Within DFT-r2SCAN, CaTe2O5(001) in Pbcn is found to have a surface formation energy of 0.36 J/m².
Within DFT-r2SCAN, AlCuP2S6(001) in P21/c is found to have a surface formation energy of 0.04 J/m².
The (110) face of sodium orthoplumbate (Na4PbO4) in P-1 was studied in DFT-r2SCAN, where its surface formation energy equals 0.55 J/m².
Within DFT-r2SCAN, CuPt2Mn(111) in P4/mmm (outermost layer CuPt2Mn, subsurface CuPt2Mn) is found to have a surface formation energy of 1.70 J/m².
Within DFT-r2SCAN, the (0001) surface of Li7AgCo8C32O32 in R3m (no spin) is found to have a surface formation energy of 0.10 J/m².
Al4CuTi7(001) in Pm was studied in DFT-r2SCAN, where its surface formation energy equals 1.79 J/m².
The (110) surface of Ca2Pd6Ge in C2/m (ending in Pd over Ca) was studied in DFT-r2SCAN, where its surface formation energy equals 1.30 J/m².
The (001) surface of Ba16HgPt7O24 in Cmmm was studied in DFT-r2SCAN, where its surface formation energy equals 0.53 J/m².